First-principles data

PBEsol gives Ag$_2$RuW in Amm2 an intrinsic resistivity at 300 K of 101.4 μΩ-cm.
PBEsol gives C$_4$Si$_2$Ti$_3$V$_3$ in P3m1 an intrinsic resistivity at 300 K of 19.0 μΩ-cm.